Computed values

| formula | symmetry | method | remark | result |
|---|---|---|---|---|
| Ta2B (ditantalum boride) | I4/m, tetragonal | r²SCAN | - | volume of the unit cell (12 atoms) 162.8 Å³; volume per atom 13.57 Å³ |
| LiSr4B3N6 | Im-3m, cubic | r²SCAN | - | unit cell volume 412.7 Å³; number of formula units Z 2 |
| Sn4S5Se3 | P3m1, trigonal | PBE+D3(BJ) | - | volume of the unit cell 284.7 Å³; number of formula units Z 1 |
| In2TeS | R3m, rhombohedral | PET-MAD-S 1.6 (machine-learned potential) | - | unit cell volume (hexagonal axes, 12 atoms) 328.4 Å³ |
| In2AsSb | Cm, monoclinic | PET-OMat-S (machine-learned potential) | - | cell volume V 211.2 Å³; number of formula units Z 2 |
| Ta8Mo | I4/mmm, tetragonal | EAM (force field) | - | unit cell volume 318.6 Å³; number of formula units Z 2; volume per atom 17.70 Å³ |
| MgFeIrSn | F-43m | MS-B86bl | - | cell volume V 249.7 Å³; number of formula units Z 4 |
| Cu2Sc3S3 | I4/mmm, tetragonal | r²SCAN | - | cell volume V 271.8 Å³; number of formula units Z 2 |
| Zn2STe | R3m, rhombohedral | PBEsol | - | cell volume (hexagonal axes, 24 atoms) 562.2 Å³ |
| La2SSe2 | P-6m2, hexagonal | r²SCAN | - | unit cell volume (5 atoms) 174.6 Å³ |
| Cs2InCrI6 | Fm-3m, cubic | HSE06 | not the ground state | unit cell volume 1767 Å³; number of formula units Z 4 |
| Pb7PtI16 | P-1, triclinic | rev-vdW-DF2 | - | conventional cell volume (24 atoms) 1006 Å³ |
| LaAuZn2Ge | I4mm, tetragonal | PBEsol | - | cell volume 196.1 Å³; number of atoms in the cell 10 |
| Sn3SeTe2 | P-3m1, trigonal | PET-OMat-S (machine-learned potential) | - | conventional cell volume (Z = 1) 186.4 Å³; volume per atom 31.06 Å³ |
| RhCuAl4 | I422 | LDA | - | unit cell volume 174.9 Å³; number of formula units Z 2; volume per atom 14.58 Å³ |
| Li2MgI4 | Cmmm, orthorhombic | vdW-DF2 | - | unit cell volume (Z = 2) 451.8 Å³ |